VReS4 (P-3m1) was studied in r²SCAN (remark: another spin order may be lower), where its magnetic moment per formula unit equals 1.00 μB.

Cu4ZrSe4 (P-43m) was studied in r²SCAN, where its magnetic moment per formula unit equals 0.00 μB.